Calculated properties

Task: estimate the DFT (r2SCAN) result for AuPd2Ba5 (space group I4/mcm, #140).
Answer: reflectivity at 450 nm 38 %, reflectivity at 550 nm 55 %, reflectivity at 633 nm 59 % and reflectivity at 650 nm 59 %

Q: What does DFT (r2SCAN) give for Mn4Ta5Ti (space group P4/mmm, #123)?
A: The reflectivity at 450 nm is 58 %, the reflectivity at 550 nm is 56 %, the reflectivity at 633 nm is 57 % and the reflectivity at 650 nm is 57 %.